Computed values

We ran r2SCAN on Ra2EuMoO6 (space group Fm-3m) and found that its energy above the convex hull is 0.0 meV atom⁻¹, its cohesive energy is 5.65 eV per atom, its density of states at the Fermi level is 0.31 per eV per atom, its unenhanced Sommerfeld coefficient γ is 7.2 mJ/(mol K²), its density ρ is 8.31 g cm⁻³ and its E_form (SOC) is -2.870 eV per atom.
We ran r²SCAN+rVV10 on monoclinic CsSn3Cl8 (space group Cm) and found that its energy above the convex hull is 124 meV atom⁻¹, its cohesive energy is 3.15 eV per atom, its density of states at the Fermi level is 0.15 per eV per atom, its unenhanced Sommerfeld coefficient γ is 4.2 mJ/(mol K²), its density ρ is 3.21 g cm⁻³ and its E_form (SOC) is -1.337 eV per atom.